Calculated properties

intermetallic Sr5In2Bi6(1 0 0) slab (space group #55), Bi (out of SrBi) termination above Sr (out of SrBi2), In, Sr, Bi, SrBi, 2 Bi (out of SrBi2), Sr (out of SrBi) and In | r2SCAN+rVV10 | E_vac − E_F: 3.33 eV
β-strontium cyanamide, strontium vacancy | r2SCAN with HSE06 band edges (remark: further charges may be stable) | number of unpaired electrons per defect of charge 0: 0.00 | number of unpaired electrons per defect of charge -1: 1 | number of unpaired electrons per defect of charge -2: 0.00
lithium cadmium tin sulfide (Li2CdSnS4) (space group #31), lithium vacancy, growth conditions giving the lowest defect formation energy | r2SCAN with HSE06 band edges (remark: further charges may be stable) | defect formation energy ΔH_D,q (q = +3, E_F = E_V): 0.64 eV | defect formation energy ΔH_D,q (q = +2, E_F = E_V): 0.99 eV | defect formation energy ΔH_D,q (q = +1, E_F = E_V): 1.26 eV | defect formation energy ΔH_D,q (q = 0, E_F = E_V): 1.45 eV | defect formation energy ΔH_D,q (q = -1, E_F = E_V): 2.47 eV
CoRhGe2 (space group P21/m) | r²SCAN | ΔE_f: -0.31 eV atom⁻¹
intermetallic SrNi2Ga2 (space group #139) | LDA | DOS near E_F (about ±0.2 eV): 0.709 states/eV per atom
KSr3(CO3)4 (space group R32) | r²SCAN | maximum ρλ over the transport axes: 113 ×10⁻¹⁶ Ω m² | current spin polarisation P: -99 %
FrGa(SeO4)2 (space group C2/m) | r²SCAN | volume per atom: 16.7 Å3/atom
NaTiO2 (space group C2/m) | r2SCAN+U | bulk modulus: 114 GPa
tin silicide (SnSi7) (space group #35) | r²SCAN | isotropic aggregate V_S: 3.985 km s⁻¹ | elastic-constant Debye temperature T_D: 464.5 K
SiC, Pd migration by the interstitial mechanism, 3C, charge 0 | RPA+ on r2SCAN's orbitals (remark: this method missed its lab check) | three-dimensional diffusion barrier: 1.96 eV
hafnium tungsten niobium carbide (HfWNbC3) (space group #107) | PBEsol+DMFT | maximum long-time d-shell magnetic moment in the paramagnetic phase: 0.040 μB | largest instantaneous d-shell magnetic moment: 1.654 μB | quasiparticle mass renormalization: 1.018
gadolinium chloride (Gd2Cl5) (space group #11) | r2SCAN+rVV10 | Curie temperature: 49 K | mean-field ordering temperature: 232 K | paramagnetic Curie–Weiss temperature: 232 K | magnon band width: 30 meV